DFT results

Task: estimate the HSE06+SOC result for an In0.25Ga0.75As0.1875P0.8125/InxGa1−xP (x = 0.375) heterostructure (substrate: In0.375Ga0.625P(001)).
Answer: conduction band offset Ec(In0.375Ga0.625P) − Ec(In0.25Ga0.75As0.1875P0.8125) 0.000 eV, valence band offset Ev(In0.25Ga0.75As0.1875P0.8125) − Ev(In0.375Ga0.625P) 0.120 eV, theoretical Eg(In0.25Ga0.75As0.1875P0.8125) 1.938 eV and theoretical Eg(In0.375Ga0.625P) 2.057 eV

Task: estimate the HSE06+SOC result for a ZnO/CdxZn1−xO (x = 0.25) heterostructure (substrate: ZnO(0001)).
Answer: conduction band offset Ec(Cd0.25Zn0.75O) − Ec(ZnO) -0.549 eV, theoretical Eg(ZnO) 2.472 eV and theoretical Eg(Cd0.25Zn0.75O) 1.862 eV

Task: estimate the a dielectric-dependent hybrid+SOC result for a β-Al0.25In0.25Ga1.5O3/β-(AlxGa1−x)2O3 (x = 0.25) heterostructure (substrate: β-Al0.5Ga1.5O3(001)).
Answer: conduction band offset Ec(β-Al0.5Ga1.5O3) − Ec(β-Al0.25In0.25Ga1.5O3) 0.396 eV, theoretical Eg(β-Al0.25In0.25Ga1.5O3) 5.112 eV and theoretical Eg(β-Al0.5Ga1.5O3) 5.547 eV

Task: estimate the HSE06+SOC result for a MgS0.1875Se0.75Te0.0625/ZnxCd1−xSe (x = 0.5) heterostructure (substrate: InP(001)).
Answer: conduction band offset Ec(Zn0.5Cd0.5Se) − Ec(MgS0.1875Se0.75Te0.0625) -0.911 eV, valence band offset Ev(MgS0.1875Se0.75Te0.0625) − Ev(Zn0.5Cd0.5Se) -0.594 eV, theoretical Eg(MgS0.1875Se0.75Te0.0625) 3.256 eV and theoretical Eg(Zn0.5Cd0.5Se) 1.751 eV

Task: estimate the HSE06+SOC result for an In0.9375Ga0.0625As0.4375P0.5625/InxGa1−xAs (x = 0.6875) heterostructure (substrate: InP(001)).
Answer: conduction band offset Ec(In0.6875Ga0.3125As) − Ec(In0.9375Ga0.0625As0.4375P0.5625) -0.214 eV, valence band offset Ev(In0.9375Ga0.0625As0.4375P0.5625) − Ev(In0.6875Ga0.3125As) -0.230 eV, theoretical Eg(In0.9375Ga0.0625As0.4375P0.5625) 0.921 eV and theoretical Eg(In0.6875Ga0.3125As) 0.477 eV

Q: What does a dielectric-dependent hybrid+SOC give for a LaAlxLu1−xO3 (x = 0.5)/Ba0.5Sr0.5Zr0.75Sn0.25O3 heterostructure (substrate: SrHf0.75Ti0.25O3(001)) (remark: this method failed a lab check: barrier for electrons)?
A: The conduction band offset Ec(Ba0.5Sr0.5Zr0.75Sn0.25O3) − Ec(LaAl0.5Lu0.5O3) is -1.17 eV.

Q: What does HSE06+SOC give for a CdxMg1−xTe (x = 0.625)/CdTe heterostructure (substrate: CdTe(001))?
A: The conduction band offset Ec(CdTe) − Ec(Cd0.625Mg0.375Te) is -0.338 eV, the valence band offset Ev(Cd0.625Mg0.375Te) − Ev(CdTe) is -0.227 eV, the theoretical Eg(Cd0.625Mg0.375Te) is 1.83 eV and the theoretical Eg(CdTe) is 1.27 eV.

Task: estimate the HSE06+SOC result for an In0.8125Al0.1875As0.1875P0.8125/InP heterostructure (substrate: InP(001)).
Answer: conduction band offset Ec(InP) − Ec(In0.8125Al0.1875As0.1875P0.8125) -0.164 eV, valence band offset Ev(In0.8125Al0.1875As0.1875P0.8125) − Ev(InP) 0.029 eV, theoretical Eg(In0.8125Al0.1875As0.1875P0.8125) 1.519 eV and theoretical Eg(InP) 1.384 eV